AgO (P42/mmc, #131); r²SCAN; magnetization M: 0.00 μB/atom
GaSeBr (P3m1, #156); HSE06+D3; magnetization M: 0.00 μB/atom
Y5PdTe4 (I4/m, #87); r2SCAN, for the best-conducting or the mean polarisation (remark: above a zero of ε1 at 1.52 eV that is too damped to count); lowest plasmon energy (best-conducting or mean polarization): 15.67 eV
CdZn3O4 (P3m1, #156), under uniaxial strain of +4.5% in the [0001] direction; DFT-LDA; lowest optical phonon frequency at Γ (imaginary shown as negative): 45.36 cm^-1